DFT results

compound, space group, case, theory, result, measured
monoclinic CsRbZnBr4 (cesium rubidium zinc bromide), P21/m, -, r2SCAN+rVV10, CV at 50 K 109.9 J/(mol K); CV at 100 K 147.7 J/(mol K); CV at 200 K 165.9 J/(mol K); CV at 298 K 170.8 J/(mol K); CV at 600 K 173.6 J/(mol K); CV at 1000 K 174.3 J/(mol K), -
monoclinic Hf2TaC2 (hafnium tantalum carbide), C2/c, -, r2SCAN meta-GGA, formation energy relative to the convex hull 79 meV/atom; E_coh per atom 8.01 eV atom⁻¹; DOS(EF) 0.32 per eV per atom; band-structure Sommerfeld coefficient γ_band 3.75 mJ/(mol K²); theoretical density 13.08 g/cm3; formation energy with SOC -0.828 eV atom⁻¹, -
covellite CuS, -, -, r2SCAN meta-GGA, formation energy relative to the convex hull 8 meV/atom; E_coh per atom 3.71 eV atom⁻¹; DOS(EF) 0.28 per eV per atom; band-structure Sommerfeld coefficient γ_band 1.32 mJ/(mol K²); theoretical density 4.73 g/cm3, "cohesive energy 670.2 kJ/mol (298.15 K, atomisation enthalpy at 298 K), density 4.7 g/cm³ (covellite, specific gravity)"
orthorhombic Ta2AuAl intermetallic, Pmmm, -, r2SCAN meta-GGA, formation energy relative to the convex hull 85 meV/atom; E_coh per atom 5.94 eV atom⁻¹; DOS(EF) 0.47 per eV per atom; band-structure Sommerfeld coefficient γ_band 4.40 mJ/(mol K²); theoretical density 14.4 g/cm3; formation energy with SOC -0.234 eV atom⁻¹, -
tetragonal spinel CuCr2O4, -, -, "r2SCAN+U, quasi-harmonic to first order, at constant pressure, with the electrons' part, if any", "CP (r²SCAN+U, T = 300 K) 130.9 J/(mol K)", heat capacity 148.08 J/(mol K) (298 K)
B11 TiAg, P4/nmm, -, "r2SCAN, harmonic, at constant volume", r²SCAN-calculated harmonic lattice heat capacity Cv at 298 K 46.8 J/(mol K), -
orthorhombic GaAsO4, Cmmm, -, harmonic phonons in HSE06 (as a correction to r2SCAN's), "high-to-low edge ratio of the lowest-lying vibrational band gap with the HSE06 hybrid functional (1 for a gapless spectrum) 1; zero-point vibrational energy calculated with HSE06 82.7 meV/atom; lattice vibrational entropy at 298 K from HSE06 harmonic phonons 87.0 J/(mol K); CV (298 K, harmonic, HSE06) 102.0 J/(mol K)", GaAsO4 (P3121): heat capacity 118.26 J/(mol K) (298 K)
orthorhombic SrYAg2 intermetallic, Amm2, -, r2SCAN meta-GGA, formation energy relative to the convex hull 82 meV/atom; E_coh per atom 3.14 eV atom⁻¹; DOS(EF) 0.60 per eV per atom; band-structure Sommerfeld coefficient γ_band 5.68 mJ/(mol K²); theoretical density 5.93 g/cm3, -
orthorhombic Hg2GeO4, Fddd, -, r2SCAN+rVV10, vibrational contribution to the entropy at 50 K 30.1 J/(mol K); vibrational contribution to the entropy at 100 K 73.5 J/(mol K); vibrational contribution to the entropy at 200 K 142.1 J/(mol K); vibrational contribution to the entropy at 298 K 193.2 J/(mol K); vibrational contribution to the entropy at 600 K 299.6 J/(mol K); vibrational contribution to the entropy at 1000 K 385.0 J/(mol K), -
rock-salt ZrN, -, "temperature: melting, phases: both", "ab initio molecular dynamics (r2SCAN, at a learned potential's melting point)", "latent heat of fusion (AIMD) 133.4 kJ/mol; volume change on melting from ab initio molecular dynamics 26.8 %; DFT-MD liquid density ρL at the computed Tm 5.04 g/cm3; electronic density of states at the Fermi energy, N(EF), in the molten state at the predicted melting temperature (ab initio MD) 0.47 per eV and atom; AIMD crystal volume at the calculated melting temperature 13.66 Å3/atom", -
V4Ni5, I4/mmm, -, PBEsol+DMFT at 600 K with a fixed double counting, "magnetic-ion character at the poorer band edge in DMFT, set to 0 if gapless or if a wide band determines the gap 0.00 %; electronic heat capacity coefficient by DMFT 32.4 mJ/(mol K²)", -
tetragonal BaPtSn3 intermetallic, I4mm, -, r2SCAN meta-GGA, vibrational contribution to the entropy at 50 K 38.5 J/(mol K); vibrational contribution to the entropy at 100 K 98.0 J/(mol K); vibrational contribution to the entropy at 200 K 176.0 J/(mol K); vibrational contribution to the entropy at 298 K 224.0 J/(mol K); vibrational contribution to the entropy at 600 K 310.0 J/(mol K); vibrational contribution to the entropy at 1000 K 373.5 J/(mol K), -
orthorhombic YFe2C2 (yttrium iron carbide), Fddd, -, r2SCAN meta-GGA, formation energy relative to the convex hull 121 meV/atom; E_coh per atom 5.86 eV atom⁻¹; DOS(EF) 0.61 per eV per atom; band-structure Sommerfeld coefficient γ_band 7.15 mJ/(mol K²); theoretical density 6.75 g/cm3, -
Mg14CrCu, P-6m2, -, r2SCAN meta-GGA, formation energy relative to the convex hull 71 meV/atom; E_coh per atom 1.91 eV atom⁻¹; DOS(EF) 0.33 per eV per atom; band-structure Sommerfeld coefficient γ_band 12.3 mJ/(mol K²); theoretical density 2.25 g/cm3, -
rhombohedral Sr2CaPt7Al2 intermetallic, R-3m, -, r2SCAN meta-GGA, formation energy relative to the convex hull 8 meV/atom; E_coh per atom 5.43 eV atom⁻¹; DOS(EF) 0.36 per eV per atom; band-structure Sommerfeld coefficient γ_band 10.2 mJ/(mol K²); theoretical density 11.96 g/cm3; formation energy with SOC -1.009 eV atom⁻¹, -
orthorhombic TiMoGe2 (titanium molybdenum germanide), Imm2, -, PBEsol+DMFT, electronic specific heat coefficient 7.024 mJ/(mol K²), -
tetragonal Co2NiCu intermetallic, P4mm, -, PBEsol+DMFT, electronic specific heat coefficient 62.80 mJ/(mol K²), -
t-LaNbO4, -, -, r2SCAN meta-GGA, vibrational contribution to the entropy at 50 K 10.8 J/(mol K); vibrational contribution to the entropy at 100 K 37.2 J/(mol K); vibrational contribution to the entropy at 200 K 90.0 J/(mol K); vibrational contribution to the entropy at 298 K 133.2 J/(mol K); vibrational contribution to the entropy at 600 K 223.2 J/(mol K); vibrational contribution to the entropy at 1000 K 296.4 J/(mol K), -
La2SiO5, C2/c, -, r2SCAN meta-GGA, vibrational contribution to the entropy at 50 K 16.8 J/(mol K); vibrational contribution to the entropy at 100 K 52.8 J/(mol K); vibrational contribution to the entropy at 200 K 120.8 J/(mol K); vibrational contribution to the entropy at 298 K 176.0 J/(mol K); vibrational contribution to the entropy at 600 K 293.6 J/(mol K); vibrational contribution to the entropy at 1000 K 389.6 J/(mol K), -
orthorhombic Y2InAl intermetallic, Amm2, -, r2SCAN meta-GGA, formation energy relative to the convex hull 52 meV/atom; E_coh per atom 4.09 eV atom⁻¹; DOS(EF) 0.62 per eV per atom; band-structure Sommerfeld coefficient γ_band 5.84 mJ/(mol K²); theoretical density 4.93 g/cm3, -
cubic TiNi2In intermetallic, Fm-3m, -, PBEsol+DMFT, electronic specific heat coefficient 11.144 mJ/(mol K²), -
B2PAs, I-42d, -, PET-OMAD-S (machine-learned potential), lowest optical-branch frequency at the BZ center (negative for an imaginary mode) 196.0 cm-1; mean coefficient of linear thermal expansion at T = 300 K 3.175 ppm/K; α⊥c(300 K) 3.284 ppm/K; linear thermal expansion coefficient parallel to the c axis at 300 K 2.955 ppm/K; macroscopic Grüneisen parameter at 300 K 0.638; constant-pressure heat capacity at 300 K 65.44 J/(mol K), -
tetragonal TaMn4Al4Si6 (tantalum manganese aluminum silicide), I4/mmm, "double counting: fixed, bands: pbesol, kelvin: 600", PBEsol+DMFT at 600 K with a fixed double counting, "magnetic-ion character at the poorer band edge in DMFT, set to 0 if gapless or if a wide band determines the gap 0.00 %; electronic heat capacity coefficient by DMFT 6 mJ/(mol K²)", -
hexagonal GdZnTl intermetallic, P63/mmc, -, r2SCAN meta-GGA, formation energy relative to the convex hull 40 meV/atom; E_coh per atom 2.91 eV atom⁻¹; DOS(EF) 0.44 per eV per atom; band-structure Sommerfeld coefficient γ_band 3.09 mJ/(mol K²); theoretical density 10.18 g/cm3; formation energy with SOC -0.427 eV atom⁻¹, -